DFT results

We ran DFT (PBEsol) on Co4FeMn in P6/mmm, no. 191 (uniaxially strained by -2.4% along [0001]) (remark: doubtful; without LO-TO splitting) and found that its top optical phonon is 323 cm⁻¹.
When O6RuSrTe in P312, no. 149 is calculated with GW (G0W0@r2SCAN), the calculated band gap is 1.40 eV.